According to r2SCAN, PmBi$_{2}$PuO$_{8}$ in C2/m has an absolute local spin moment on Pu with SOC included and 4f moments omitted of 0.94 μ_B. According to r²SCAN+rVV10, Ho$_{6}$FeSb$_{2}$ in P$\bar{6}$2m has an absolute local spin moment on Ho with SOC included and 4f moments omitted of 0.12 μ_B, an absolute local spin moment on Fe with SOC included and 4f moments omitted of 2.40 μ_B and a total spin magnetization (SOC included, 4f moments excluded) of 0.45 μB per formula unit. According to r²SCAN+U, NaDyNiWO$_{6}$ in P2$_{1}$ has an absolute local spin moment on Ni with SOC included and 4f moments omitted of 1.71 μ_B.